Simulation summary

Compound  Space group  System  Functional  Remark  min. stable charge state [e]
monoclinic Ga2O3  -  S-N pair (SO–NO)  DFT-HSE06  shallow levels aren't counted  -1
bixbyite In2O3  Ia-3  Zn on In's site next to Zn on In's site  DFT-HSE06  shallow levels aren't counted  -2
GaN  -  F-Cd pair (F_i–Cd_Ga)  DFT-HSE06  Cd_Ga–F_i can rearrange into a lower defect; shallow levels aren't counted  -2
alpha-Al2O3  -  Cu-Zn pair (Cu_i–Zn_Al)  DFT-HSE06  the host may rearrange around Zn_Al–Cu_i(-2); Zn_Al–Cu_i can rearrange into a lower defect; shallow levels aren't counted  -2
monoclinic HfO2  -  H-C pair (H_i–C_O)  DFT-HSE06  shallow levels aren't counted  -3
HfSiO4  I41/amd  Al on Si's site next to Al on Si's site  DFT-HSE06  shallow levels aren't counted  -2
BN  F-43m  vacancy-Mg pair (VB–MgB)  DFT-HSE06  Mg_B–v_B(-4) may not be converged; Mg_B–v_B can rearrange into a lower defect; shallow levels aren't counted  -4
wurtzite BeO  -  F-F pair (FO–FO)  DFT-HSE06  F_O–F_O(-4) may not be converged; the host may rearrange around F_O–F_O(-4); shallow levels aren't counted  -4